HSE06 hybrid DFT predicts that HfW2N (hafnium tungsten nitride) in P4/nmm, no. 129 has a volume of the unit cell (8 atoms) of 110.6 Å³.

DFT (PBE) gives Sc4InGaAl2O12 in R3 a volume of the unit cell (hexagonal axes) of 657.2 Å³ and a number of formula units Z of 3.

DFT (PBEsol) predicts that ordered Ta0.75Nb2.25Cr in Pm-3m, no. 221 has a volume of the unit cell of 254.8 Å³ and a number of atoms in the cell of 16.

r²SCAN+rVV10 gives Li2HgGeSe4 in Pna2_1, no. 33 a volume of the unit cell (Z = 4) of 787.8 Å³.

r²SCAN+rVV10 gives IrSeI in P6_3mc, no. 186 a volume of the unit cell (Z = 2) of 148.2 Å³.

MACE-MPA-0 (machine-learned potential) predicts that the La-Ni-Zn compound La2Ni2Zn in C2/m, no. 12 has a volume of the unit cell (10 atoms) of 206.7 Å³ and a volume per atom of 20.67 Å³.

PBE+D3(BJ) predicts that TaMoS4 (tantalum molybdenum sulfide) in Pm, no. 6 has a volume of the unit cell of 106.5 Å³ and a number of formula units Z of 1.

optB86b-vdW predicts that vacancy-ordered double perovskite cesium hexabromotellurate has a volume of the unit cell of 1288 Å³ and a number of formula units Z of 4.

r²SCAN+rVV10 predicts that C16H20Mo6N6NiO22 in P-1 has a volume of the unit cell of 722.8 Å³ and a number of formula units Z of 1.

r2SCAN meta-GGA gives Na24BeTe7F12 in P3m1, no. 156 a volume of the unit cell of 833.4 Å³, a number of formula units Z of 1 and a volume per atom of 18.94 Å³.

optB86b-vdW gives Ta2TcSbS6 in C2/m, no. 12 a volume of the unit cell (40 atoms) of 803.2 Å³ and a volume per atom of 20.08 Å³.

DFT (PBEsol) gives PtNiGeSi in Pmn21 a volume of the unit cell (Z = 2) of 112.8 Å³.

r2SCAN meta-GGA predicts that GaTi2SiN5 in C2/c has a volume of the unit cell (72 atoms) of 756.7 Å³.

r²SCAN+rVV10 gives IrB in P-6m2 a volume of the unit cell of 21.38 Å³ and a number of atoms in the cell of 2.

HSE12s predicts that CaF2-type platinum dialuminide has a volume of the unit cell of 204.9 Å³, a number of formula units Z of 4 and a volume per atom of 17.08 Å³.

rev-vdW-DF2 predicts that Cs3Rb2LiSb2 (cesium rubidium lithium antimonide) in R-3m, no. 166 has a volume of the unit cell (hexagonal axes) of 1062 Å³ and a number of atoms in the cell of 24.